{"compound": "Rb₃La₂DySe₆", "space_group": "C2/m, no. 12", "method": "HSE06", "remark": "4f levels left out", "calculated VBM–CBM gap [eV]": 2.91}
{"compound": "Cd4Se3Te", "system": "sheet", "method": "HSE06", "remark": "doubtful: it includes the strain energy of another functional's geometry", "heat of formation [eV/atom]": -0.45}
{"compound": "TiNbV", "space_group": "P4/nmm", "method": "r²SCAN", "remark": "The state that began with all its spins parallel has moments of quite other sizes, and lies 88 meV per spin above this order in r2SCAN, which is far less than in the model. So its spins don't follow the model, and none of these values can be relied on", "average spin moment per V atom including induced moments [Bohr magnetons]": 2.22}
{"compound": "ZnSeO4", "space_group": "Cmcm", "method": "r²SCAN", "m*h,∥c [m_0]": 1.9, "b-axis hole effective mass [m_0]": 2.0, "mh* (∥ a) [m_0]": 2.6}
{"compound": "CuNi₅Te₈", "space_group": "F4̄3m, no. 216", "method": "r²SCAN", "g(EF) [per eV per atom]": 0.59}
{"compound": "Pnma SnS(100) on F-43m InSb(111)A", "method": "r²SCAN+rVV10", "work of separation per unit area [J/m^2]": 0.41, "minimum distance across the interface d_min [Å]": 3.13}
{"compound": "Ca₂RhPt₃", "space_group": "R3̄m, no. 166", "system": "neutral O in an interstitial position (Oᵢ), cell size N_atoms = 24", "method": "HSE06", "near-Fermi-level density of states (DOS, window half-width ≈ 0.4 eV) [states/eV per atom]": 0.378}
{"compound": "AgGeSiP₃", "space_group": "Cm, no. 8", "system": "C atom occupying a P lattice site (CP), at (0.82, 0, 0.58), Wyckoff 2a", "method": "HSE06", "charge-state transition level (0/-) referenced to the VBM [eV]": 0.04, "charge-state transition level (0/-) under the CBM [eV]": 0.27}
{"compound": "CaAl2S4", "space_group": "Cccm", "method": "r²SCAN", "optical permittivity ε_opt": 4.52, "ionic dielectric constant ε_ion": 5.27, "optical refractive index": 2.13, "refractive index anisotropy (Δn)": 0.104, "below-gap reflectance": 0.130, "electronic polarizability αe [Å³ per formula unit]": 19.9}
{"compound": "BaGeP₂", "space_group": "I4̄2d, no. 122", "method": "r²SCAN+rVV10", "VB1–VB2 splitting [eV]": 1.26}
{"compound": "In4Sb3Se", "space_group": "I-42m", "system": "121Sb Mössbauer spectrum", "method": "r²SCAN+rVV10", "average isomer shift relative to InSb [mm/s]": -0.12}
{"compound": "Ca₂Pt₄Ga₃Ge", "space_group": "P4̄m2, no. 115", "method": "r²SCAN", "remark": "metallic, and in good metals electrons carry most of the heat", "Pugh's ratio B/G": 3.79, "longitudinal wave velocity [km s⁻¹]": 4.00, "transverse sound velocity [km s⁻¹]": 1.77, "vm [km s⁻¹]": 1.99, "θD [K]": 224, "minimum lattice thermal conductivity [W m⁻¹ K⁻¹]": 0.60}
{"compound": "Ni3Al", "space_group": "I4/mmm", "method": "HSE06", "volume [A^3/atom]": 11.0}
{"compound": "Sr₂Rh₃Ir", "space_group": "R3̄m, no. 166", "method": "r²SCAN", "heat of formation [eV/atom]": -0.30}
{"compound": "sodium lutetium sulfide", "space_group": "R3̄m, no. 166", "method": "r²SCAN shifted to the HSE06 gap", "n∞": 2.22, "optical permittivity ε_opt": 4.92, "refractive index n (λ = 589 nm)": 2.31, "zero-frequency electronic birefringence Δn(0)": 0.111, "589 nm birefringence": 0.136, "Abbe no.": 18}
{"compound": "amorphous Si-Zr-Al-O (cation ratio Si:Zr:Al = 69:16:15)", "method": "r²SCAN+rVV10", "remark": "a learned potential made the glass; this method failed its lab check; its conductivities tend to be low", "κAF at 600 K [W m⁻¹ K⁻¹]": 1.04}
{"compound": "CsYO₂", "space_group": "P6₃/mmc, no. 194", "method": "DD-r²SCANH with spin-orbit coupling", "DD-r²SCANH direct–fundamental gap difference Eg,dir − Eg [eV]": 0.29}
{"compound": "ordered Cs₂Na₀.₅Li₀.₅BP₂", "space_group": "Cm, no. 8", "method": "SevenNet-l3i5 (machine-learned potential)", "remark": "without LO-TO splitting", "highest optical phonon frequency at Γ [cm⁻¹]": 1093}
{"compound": "Ca₃In", "space_group": "P6₃/mmc, no. 194", "method": "r²SCAN", "E_hull [meV per atom]": 64, "crystal binding energy relative to isolated atoms [eV/atom]": 2.49, "density ρ [g/cm^3]": 2.97}
{"compound": "PdCu₄Al₅", "space_group": "P4/mmm, no. 123", "method": "r²SCAN", "electric field gradient Vzz at Pd [×10²¹ V/m²]": 0.37, "Pd quadrupolar asymmetry parameter ηQ": 0.00, "Pd quadrupolar coupling magnitude [MHz]": 5.91, "highest zero-field quadrupole resonance frequency of the Pd nuclei [MHz]": 1.77}
{"compound": "Li3ReH8", "space_group": "I-42m", "method": "r²SCAN", "VB1–VB2 splitting [eV]": 2.69}
{"compound": "BaMg5In2", "space_group": "Immm", "system": "spin-orbit: if heavy", "method": "r²SCAN", "logarithmic average phonon frequency ω_log in r2SCAN, including any spin-orbit correction [meV]": 13.1, "λ⟨ω²⟩ (r2SCAN, with any SOC correction) [meV²]": 88, "depairing current density Jd of the defect-free crystal [MA/cm²]": 0.00}
{"compound": "Ba₂CuOsO₆", "space_group": "I4/mmm, no. 139", "method": "r²SCAN", "magnetic ordering temperature in the mean-field approximation [K]": 263, "Curie-Weiss temperature θCW [K]": 262}
{"compound": "hafnium oxysulfide", "space_group": "R3m, no. 160", "method": "r²SCAN+rVV10", "shear modulus G [GPa]": 71, "Young's modulus E [GPa]": 182}
{"compound": "Sm₃Ga", "space_group": "Pm3̄m, no. 221", "method": "r²SCAN", "electric field gradient Vzz at Ga [×10²¹ V/m²]": 0.00}
{"compound": "gallium nitride", "system": "Be–P complex (BeGa–PN)", "method": "r²SCAN", "remark": "Be_Ga–P_N(+5) can rearrange into a lower defect; Be_Ga–P_N(+5) has rearranged away from the named sites; Be_Ga–P_N(+5) may not be converged; Be_Ga–P_N can rearrange into a lower defect", "metastable charge-state transition level (5+/4+) referenced to the VBM [eV]": -0.06}
{"compound": "CaFeSn₃", "space_group": "I4mm, no. 107", "method": "r²SCAN", "Ca local moment [Bohr magnetons]": -0.06, "Fe local moment [Bohr magnetons]": 2.21}
{"compound": "HfAu₄", "space_group": "I4/m, no. 87", "system": "uniaxial strain ∥ [001]: +1%", "method": "HSE06", "volume [A^3/atom]": 17.8}
{"compound": "Ge₂SnF₈", "space_group": "C2/m, no. 12", "system": "atomically thin sheet, 3-layer-thick film", "method": "r²SCAN+rVV10+SOC", "cleavage energy Ecl [J/m^2]": 0.25}
{"compound": "amorphous Zr₂₆.₅Sr₁₇O₂₉.₄N₂₇.₁", "method": "r²SCAN+rVV10", "remark": "a learned potential made the glass", "density ρ [g/cm^3]": 4.921, "elastic modulus [GPa]": 84.802, "average cation CN": 5.565, "average distance between bonded atoms [Å]": 2.330, "energy of formation [eV/atom]": -2.494}
{"compound": "NbCr₃C₃", "space_group": "R3m, no. 160", "system": "double counting: fixed, bands: pbesol, kelvin: 600", "method": "PBEsol+DMFT at 600 K with a fixed double counting", "relative DMFT spectral weight of the magnetic ions at the poorer gap edge (taken as 0 for no gap or a gap set by a wide band) [%]": 0.00}
{"compound": "Sr₂Sc₂(B₂O₅)(BO₃)₂", "space_group": "P1̄, no. 2", "system": "Sr-site vacancy (VSr)", "method": "r²SCAN with HSE06 band edges", "remark": "further charges may be stable", "zero-phonon line for electron capture in charge state -1 [eV]": 4.52, "Franck–Condon shift for electron capture at charge -1 [eV]": 1.49, "average phonon energy ⟨ħω⟩ for electron trapping at a defect of charge -1 [meV]": 87, "lower-bound estimate of the Huang–Rhys parameter S for electron trapping in charge state -1": 17.0, "classical barrier height Eb for radiationless electron capture at defect charge -1 [eV]": 1.54, "emission maximum assuming radiative electron capture by a center of charge -1 [eV]": 3.03}